Task: estimate the PET-OMat-S (machine-learned potential) result for Mg2ZnNi in P4/mmm.
Answer: elastic modulus C44 65.98 GPa, νH 0.301, polycrystalline longitudinal elastic wave velocity vl 4.969 km s⁻¹, transverse wave speed cT in a polycrystalline solid 2.650 km s⁻¹ and Debye temperature ΘD from the average sound velocity 352.1 K

Q: What does DFT-HSE06 give for the Al(Ge)-N(O) associate in α-quartz GeO2?
A: The binding energy Eb (Al(Ge)^× + N(O)^• → (Al(Ge)-N(O))^•, positive = bound) is 1.98 eV, the binding energy Eb (Al(Ge)^× + N(O)^× → (Al(Ge)-N(O))^×, positive = bound) is 1.16 eV, the binding energy Eb (Al(Ge)′ + N(O)^× → (Al(Ge)-N(O))′, positive = bound) is -0.34 eV and the binding energy Eb (Al(Ge)′ + N(O)′ → (Al(Ge)-N(O))′′, positive = bound) is -1.23 eV.

Task: estimate the DFT-r2SCAN result for Hg3BeS4 in I-42m.
Answer: (∂Eg/∂T)_V at room temperature 0.15 meV/K, explicit (electron-phonon) part of the zero-point shift of Eg -66 meV and phonon-induced band gap shift at room temperature (fixed lattice, including zero-point motion) -3 meV

Task: estimate the BLYP+D4 result for chalcopyrite AgGaTe2.
Answer: wavenumber of the lowest-lying optical phonon at the Brillouin zone centre (negative if imaginary) 19.85 cm⁻¹